DFT results

## MgMnSb2S4Br2 (C2/m)
HSE06 results
calculated least direct gap: 2.40 eV
calculated band gap with spin-orbit coupling: 2.28 eV

## SiC(110) [F-43m] covered by hexagonal Co(0001)
r²SCAN+rVV10 results
shortest distance across: 2.04 Å
interface dipole: 0.05 eV

## K2OsO2Br4 (I4/mmm)
r²SCAN+rVV10 shifted to the HSE06 gap results
onset of direct absorption at 1 per μm: 3.91 eV
calculated onset above band gap: 0.97 eV
onset of direct absorption at 10 per μm: 4.03 eV
direct absorption at 589 nm: 0.00 per μm
efficiency of an ideal solar cell 0.5 μm thick by direct absorption: 1.1 %

## interface between a-B0.5La0.5O0.91N0.39 and GaN
r²SCAN with hybrid band edges results
remark: a learned potential made the glass
hole barrier: 0.059 eV

## Mg2Ag7In2 (Imm2)
r2SCAN results
absorption of a small sphere in water (400 to 700 nm): 16 μm²/μm³
absorption of a small sphere in water (700 to 1350 nm): 3.0 μm²/μm³

## MnSiAl (P42/mmc)
PBEsol results
transverse speed of sound in a polycrystal: 4.451 km/s
elastic Debye temperature: 608.5 K

## LaIn(PO4)2 (P-3)
HSE06 results
electronic permittivity: 3.01
refractive index: 1.74
birefringence: 0.021
reflectance below the gap: 0.072
electronic polarisability: 15.0 Å³ per formula unit

## Ga2Te3 (Cc), Te vacancy, site 4a at 0.13 0.42 0.36
r²SCAN+rVV10 with HSE06 band edges results
unpaired electrons (charge 0): 0.00
unpaired electrons (charge -1): 1
unpaired electrons (charge -2): 0.00

## BS2 (P21/c)
r²SCAN+rVV10 results
mean phonon frequency (B): 661 cm-1
mean phonon frequency (S): 279 cm-1

## cubic LaP(100) covered by cubic LaSe(100)
r²SCAN+rVV10 results
remark: this method failed a lab check: work of separation
work of separation: 1.76 J/m²

## SnGeO4 (I41md), electrons
r²SCAN + spin-orbit coupling results
highest power factor over relaxation time (300 K): 2.0 ×10¹⁰ W/(m K² s)
highest power factor over relaxation time (600 K): 5.5 ×10¹⁰ W/(m K² s)
highest power factor over relaxation time (900 K): 10 ×10¹⁰ W/(m K² s)

## Ga2TeSe (P63mc), sheet, 1 layer
HSE06+D3 results
cleavage energy: 0.2 J/m2